Calculated properties

formula & symmetry & system & method & remark & result \\
\hline
monoclinic B2 O4 Sr1 & P2$_1$/c & absolute temperature 600 K & r²SCAN & - & median v$_g$ of heat-carrying phonons along the κ$_{max}$ direction 2.6 km s⁻¹; median lifetime of heat-carrying phonons along the direction of highest thermal conductivity 3.9 ps \\
largely disordered Ba in contact with a-HfO$_2$, interfacial oxygen 4.5 nm⁻² & - & - & r²SCAN with HSE06 band edges & a learned potential made the glass; doubtful & p-SBH 4.671 eV \\